At the DFT-r2SCAN level, a neutral Pd vacancy in SrPdGa3 [Cmcm] (Pd-rich) shows a formation energy E_f of 2.20 eV.
According to DFT-HSE06, orthorhombic strontium plumbate has a magnetization M of 0.00 Bohr magnetons per atom.
According to r2SCAN+rVV10, PdSnI4 [C2/c] has an energy above hull (E_hull) of 28 meV per atom, a cohesive energy per atom of 2.66 eV/atom, a density of 5.64 g/cm^3 and a SOC-corrected formation energy of -0.354 eV/atom.
According to DFT-r2SCAN, Nb2SeSBr2 [Imm2] has a mean Bader charge on niobium atoms of 1.45 e, a mean Bader charge on selenium atoms of -0.76 e, a mean Bader charge on sulfur atoms of -0.92 e and a mean Bader charge on bromine atoms of -0.61 e.
At the DFT (LDA) level, substitutional Na on the Ta site (Na(Ta)) in wolframite-type gallium tantalate (1-in-8 replacement) (remark: doubtful: it includes the strain energy of another functional's geometry) shows an energy of substitution of 13.49 eV.
At the DFT-HSE06 level, a randomly substituted solid solution of TeS (37.3% S) [P3121, No. 152] shows a calculated fundamental gap including spin–orbit effects of 1.21 eV.
According to DFT-r2SCAN, Sc5Si3 on Si(110) has an interfacial energy of 0.718 J/m^2.
According to DFT-HSE06, Sr on Ag's site in Ag2GaAlS4 [I-4] (site 2c at 0 0.5 0.25) has a (+/0) defect level above the top of the valence band of 2.66 eV and a donor ionization energy (+/0) of 0.04 eV.
At the DFT-r2SCAN level, Mg3Pt4Cu [P4/mmm, No. 123] shows a heat of formation of -0.74 eV/atom.
At the r2SCAN+rVV10 level, CsTl2BrF2 [P21/m, No. 11] shows a V_zz at the Cs nucleus of -5.81 ×10²¹ V/m², a cesium electric field gradient (EFG) asymmetry parameter of 0.72, a magnitude of e²qQ/h at the Cs site of 0.482 MHz, a highest NQR transition frequency for Cs of 0.098 MHz, a V_zz at the Br nucleus of -4.31 ×10²¹ V/m² and a bromine electric field gradient (EFG) asymmetry parameter of 0.75.
At the DFT-r2SCAN level, Ta5B2As [I4/mcm] shows an interband part of Im ε(ω) at a photon energy of 3 eV of 16 and an interband part of Im ε(ω) at a photon energy of 5 eV of 12.
At the r2SCAN+rVV10 level, ZnAl2TeSe3 [P1] (remark: without LO-TO splitting) shows a highest Γ-point phonon frequency of 371 cm^-1.
At the DFT-r2SCAN level, BiIn2SbO8 [Cmmm, No. 65] shows a heat of formation of -1.50 eV/atom.
According to r2SCAN with HSE06's shift, amorphous As12S48Se40 (remark: a learned potential made the glass; this method failed a lab check: Tauc gap, between like materials) has a calculated Tauc bandgap E_g of 1.643 eV.
At the DFT-r2SCAN level, Ca2Gd2O5 [P63/mmc, No. 194] shows a magnetization M of 0.00 Bohr magnetons per atom.
According to r2SCAN+rVV10, YAuTe2 [R3m, No. 160] has a basal-plane hole effective mass of 0.57 m_e and a hole effective mass along c of 0.30 m_e.
According to r2SCAN+U shifted to the HSE06 gap, FeV(PO4)2F2 [P-1] has a long-wavelength index of refraction of 2.11, a high-frequency dielectric constant ε_∞ of 4.47, a real part of the complex refractive index at 589 nm of 2.39, a birefringence Δn at long wavelengths of 0.434, a birefringence (λ = 589 nm) of 0.752 and an energy at which direct absorption first reaches 1 per micrometre of 2.47 eV.
According to r2SCAN+D3(BJ)+SOC, Ba3Ti2O7 [Fmm2, No. 42] has a calculated minimum direct band gap of 2.779 eV.
According to DFT-r2SCAN, a vacancy–Al defect pair (V(N)–Al(Ga)) in wurtzite gallium nitride has an E_bind for (Al(Ga)-V(N))^3+ formed from Al(Ga)^0 + V(N)^3+ (> 0 is attractive) of -0.18 eV, an E_bind for (Al(Ga)-V(N))^+ formed from Al(Ga)^0 + V(N)^+ (> 0 is attractive) of -0.37 eV and an E_bind for (Al(Ga)-V(N))^0 formed from Al(Ga)^0 + V(N)^0 (> 0 is attractive) of -0.45 eV.
At the r2SCAN shifted to the HSE06 gap level, NaLiTb2Se4 [Imma, No. 74] shows a long-wavelength index of refraction of 2.42, a high-frequency dielectric constant ε_∞ of 5.84, a real part of the complex refractive index at 589 nm of 2.59, a birefringence Δn at long wavelengths of 0.003, a birefringence (λ = 589 nm) of 0.005 and an energy at which direct absorption first reaches 1 per micrometre of 3.15 eV.
At the DFT-r2SCAN level, Hf2VAuN [P4/mmm, No. 123] shows a 400–700 nm absorption cross section per volume of a sphere in water in the small-particle limit of 13 μm²/μm³ and a 700–1350 nm absorption cross section per volume of a sphere in water in the small-particle limit of 4.9 μm²/μm³.
At the DFT-r2SCAN level, Ca3(BO3)As [P63/mmc, No. 194] (T = 600 K) shows a frequency at which the normalised accumulated lattice thermal conductivity reaches 50% of 69 cm^-1 and a frequency at which the normalised accumulated lattice thermal conductivity reaches 90% of 203 cm^-1.
According to DFT-r2SCAN, TmPt2Sn [P63/mmc] has a mean Bader charge on thulium atoms of 1.78 e, a mean Bader charge on platinum atoms of -1.22 e and a mean Bader charge on tin atoms of 0.66 e.
According to DFT-r2SCAN, TiFeGa5 [P4/mmm, No. 123] has a modulus of rigidity (G) of 55.7 GPa, a Young's modulus E of 143 GPa, a transverse contraction ratio of 0.28, a density of 7.04 g/cm^3, an inverse volume compressibility of 108 GPa and a universal anisotropy index A^U of 0.22.
According to r2SCAN+U, cubic copper oxyselenite has a minimum selenium–oxygen bond distance d_min of 1.71 Å and a minimum copper–oxygen bond distance d_min of 1.91 Å.
At the r2SCAN with spin–orbit coupling level, electron transport in M-niobium pentoxide shows a Seebeck coefficient S at T = 300 K and doping concentration 1e+18 cm⁻³ of -422 μV K⁻¹, a Seebeck coefficient S at T = 300 K and doping concentration 1e+19 cm⁻³ of -230 μV K⁻¹ and a Seebeck coefficient S at T = 300 K and doping concentration 1e+20 cm⁻³ of -75 μV K⁻¹.
At the TM level, a 2D sheet of CeH2P2O6 [P-3m1, No. 164] (1 monolayer) (remark: doubtful: it includes the strain energy of another functional's geometry) shows a heat of formation of -2.11 eV/atom.
At the DFT-r2SCAN level, Fe5Al3 [Cmmm, No. 65] shows a ρ × λ (worst axis) of 11.7 ×10⁻¹⁶ Ω m² and a charge-current spin polarization P_j of 73 %.
According to DFT-r2SCAN, CaLaAuGa [F-43m, No. 216] has a per-atom electron population of the occupied La(5d) states of 2.4, a band center ε_5d − E_F of occupied La states of -2.16 eV, a per-atom electron population of the occupied La(4f) states of 0.2, a band center ε_4f − E_F of occupied La states of -1.60 eV, a per-atom electron population of the occupied Au(5d) states of 9.7 and a band center ε_5d − E_F of occupied Au states of -4.54 eV.
At the DFT-HSE06 level, H at an interstitial site (H(i)) in CaInF5 [C2/c, No. 15] shows a (+/-) defect level above the top of the valence band of 5.70 eV and a (+/-) defect level below the bottom of the conduction band of 1.67 eV.
According to DFT-r2SCAN, Heusler Ru2TiSi (T = 600 K) has a size of cubic forces relative to harmonic forces in per cent for classical thermal motion of 14, a percentage of the inverse lifetime of heat-carrying phonons due to four-phonon collisions of 11 and a percentage of lattice thermal conductivity from wave-like tunnelling of 1.
According to DFT-r2SCAN, K2RhN2 [P-3m1, No. 164] has an interband part of Im ε(ω) at a photon energy of 0.5 eV of 0.38, an interband part of Im ε(ω) at a photon energy of 0.75 eV of 0.00, an interband part of Im ε(ω) at a photon energy of 1 eV of 0.00, an interband part of Im ε(ω) at a photon energy of 1.25 eV of 0.00, an interband part of Im ε(ω) at a photon energy of 1.5 eV of 0.00 and an interband part of Im ε(ω) at a photon energy of 2 eV of 1.3.